{"compound": "tetragonal Ta2Nb2Rh", "space_group": "#139", "method": "r2SCAN", "450 nm reflectance [%]": 53, "550 nm reflectance [%]": 65, "633 nm reflectance [%]": 69, "650 nm reflectance [%]": 69}
{"compound": "orthorhombic Ba3MgGa4", "space_group": "#59", "method": "r2SCAN", "450 nm reflectance [%]": 51, "550 nm reflectance [%]": 55, "633 nm reflectance [%]": 55, "650 nm reflectance [%]": 55}
{"compound": "tetragonal SrRuIrAs2", "space_group": "#119", "method": "r2SCAN", "450 nm reflectance [%]": 41, "550 nm reflectance [%]": 42, "633 nm reflectance [%]": 46, "650 nm reflectance [%]": 46}
{"compound": "hexagonal LaSi2", "space_group": "#191", "method": "r2SCAN", "450 nm reflectance [%]": 56, "550 nm reflectance [%]": 60, "633 nm reflectance [%]": 63, "650 nm reflectance [%]": 64}
{"compound": "hexagonal Ca2Mg3Ir", "space_group": "#194", "method": "r2SCAN", "450 nm reflectance [%]": 63, "550 nm reflectance [%]": 60, "633 nm reflectance [%]": 60, "650 nm reflectance [%]": 61}
{"compound": "B1 LuSe", "method": "r2SCAN", "450 nm reflectance [%]": 33, "550 nm reflectance [%]": 59, "633 nm reflectance [%]": 74, "650 nm reflectance [%]": 77}
{"compound": "orthorhombic La2Pt8Sn", "space_group": "#38", "method": "r2SCAN", "450 nm reflectance [%]": 51, "550 nm reflectance [%]": 56, "633 nm reflectance [%]": 60, "650 nm reflectance [%]": 60}
{"compound": "rhombohedral SrNi6Ga12", "space_group": "#166", "method": "r2SCAN", "450 nm reflectance [%]": 58, "550 nm reflectance [%]": 58, "633 nm reflectance [%]": 62, "650 nm reflectance [%]": 63}
{"compound": "orthorhombic MoRu", "space_group": "#65", "method": "r2SCAN", "450 nm reflectance [%]": 65, "550 nm reflectance [%]": 63, "633 nm reflectance [%]": 65, "650 nm reflectance [%]": 65}
{"compound": "tetragonal Sr6P3O2", "space_group": "#139", "method": "r2SCAN+rVV10", "450 nm reflectance [%]": 20, "550 nm reflectance [%]": 15, "633 nm reflectance [%]": 13, "650 nm reflectance [%]": 13}
{"compound": "Mg5Ag6Au", "space_group": "Immm", "method": "r2SCAN", "450 nm reflectance [%]": 73, "550 nm reflectance [%]": 64, "633 nm reflectance [%]": 75, "650 nm reflectance [%]": 78}
{"compound": "Pd2Te3", "space_group": "R-3c", "method": "r2SCAN+rVV10", "450 nm reflectance [%]": 65, "550 nm reflectance [%]": 63, "633 nm reflectance [%]": 59, "650 nm reflectance [%]": 58}